DFT (r2SCAN) gives SrBeAl(BO3)2F in R3 a unit cell volume (hexagonal axes, Z = 3) of 467.6 Å³ and a volume per atom of 12.99 Å³.

r2SCAN+rVV10 gives TlCs2I3 in #71 a unit cell volume (12 atoms) of 615.4 Å³.

DFT (r2SCAN) predicts that MoNb2Ti in #216 has a conventional cell volume (16 atoms) of 270.6 Å³.

r2SCAN+D3(BJ) predicts that GaIn2TeSe2 in #156 has a volume of the unit cell (Z = 2) of 357.7 Å³.

DFT (r2SCAN) gives α-TiO a unit cell volume of 214.0 Å³, a number of atoms in the cell of 20 and a volume per atom of 10.70 Å³.

rev-vdW-DF2 predicts that HgN2 in #12 has a unit-cell volume (Z = 2) of 156.3 Å³.

DFT (r2SCAN) predicts that Tc2MoTa2 in #65 has a unit cell volume of 317.8 Å³ and a number of atoms in the cell of 20.

optB88-vdW gives Heusler InPd2Zr a unit-cell volume (Z = 4) of 291.2 Å³.

DFT-PBEsol gives CuAuLa2 in #31 a volume of the conventional unit cell of 201.5 Å³ and a number of formula units Z of 2.

hybrid DFT (HSE06) predicts that Al2CuAgS4 in #82 has a unit cell volume of 320.0 Å³ and a number of formula units Z of 2.

EAM (force field) predicts that Pd8Zr in #139 has a conventional cell volume (Z = 2) of 283.1 Å³.

PBE+U predicts that NiYBaF7 in #15 has a unit cell volume of 584.0 Å³, a number of atoms in the cell of 40 and a volume per atom of 14.60 Å³.

r2SCAN+rVV10 predicts that AlSc3N in #194 has a unit cell volume (Z = 2) of 175.9 Å³.

DFT (r2SCAN) predicts that FePd5Cu2 in Fmm2 has a unit cell volume (Z = 4) of 445.4 Å³ and a volume per atom of 13.92 Å³.

MACE-MPA-0 (machine-learned potential) predicts that FeReB2 in #38 has a volume of the unit cell (Z = 2) of 72.99 Å³.

DFT-PBEsol gives Al6Rh2PtCo2Ru in #25 a unit cell volume of 152.3 Å³, a number of atoms in the cell of 12 and a volume per atom of 12.69 Å³.

DFT (r2SCAN) gives Pd3MgCa2 in #166 a cell volume (hexagonal axes) of 353.9 Å³ and a number of atoms in the cell of 18.

GFN1-xTB (tight binding) gives ordered Sn0.2Si0.3Ge0.5 in #160 a conventional cell volume (hexagonal axes) of 747.0 Å³ and a number of atoms in the cell of 30.

r2SCAN+rVV10 predicts that CoPrCsS3 in #63 has a unit-cell volume of 679.7 Å³ and a number of atoms in the cell of 24.

DFT-PBEsol gives Hf3Zr2C2 in P3m1 a unit cell volume (Z = 3) of 353.9 Å³ and a volume per atom of 16.85 Å³.

DFT-PBEsol predicts that Nb2Ta4N3 in #8 has a unit-cell volume of 236.5 Å³ and a number of atoms in the cell of 18.

DFT (r2SCAN) gives AlCr5Si4 in #123 a unit cell volume (Z = 1) of 123.8 Å³.

DFT-PBEsol gives TiHf2Si2 in #12 a cell volume (Z = 4) of 340.6 Å³.

SCAN+rVV10 predicts that CdAsP in #5 has a cell volume V of 251.9 Å³ and a number of formula units Z of 4.